Calculations on Ti$_3$SrO$_6$ [P4/mmm, no. 123] with MACE-MPA-0 (machine-learned potential) yield a unit-cell volume (Z = 1) of 119.2 Å³ and a volume per atom of 11.92 Å³.
Calculations on BaMg2Sb2 [P-3m1] with HSE06 hybrid DFT yield a unit-cell volume of 162.0 Å³ and a number of formula units Z of 1.
Calculations on MnBSi [P21/m] with HISS yield a unit-cell volume of 57.40 Å³ and a number of atoms in the cell of 6.
Calculations on Y$_5$SiSe$_4$ [I4/m, no. 87] with r2SCAN meta-GGA yield a unit-cell volume of 485.0 Å³ and a number of formula units Z of 2.
With r2SCAN meta-GGA, we obtain for AlZnNi$_3$Sr [P2/m, no. 10] a unit-cell volume (6 atoms) of 94.11 Å³.
Calculations on RuBr$_3$ [Pmmn, no. 59] with r2SCAN+rVV10 yield a unit-cell volume (16 atoms) of 423.4 Å³.
Calculations on CaGe$_2$Bi$_2$ [Pbcm, no. 57] with r2SCAN meta-GGA yield a unit-cell volume of 560.6 Å³ and a number of formula units Z of 4.
Calculations on Cd2SeTe [P3m1] with DFT (PBE) yield a unit-cell volume (4 atoms) of 132.0 Å³.
With r2SCAN+rVV10, we obtain for PbGeS$_2$ [P2$_1$/m, no. 11] a unit-cell volume (Z = 2) of 190.2 Å³.
Calculations on Al$_3$NiPtCo [P4mm, no. 99] with DFT (PBEsol) yield a unit-cell volume (6 atoms) of 74.59 Å³.
With DFT (PBEsol), we obtain for Ti$_2$PbBaO$_6$ [Amm2, no. 38] a unit-cell volume (20 atoms) of 251.3 Å³.
Calculations on VP3O9 [P212121] with r2SCAN+U yield a unit-cell volume of 641.7 Å³ and a number of formula units Z of 4.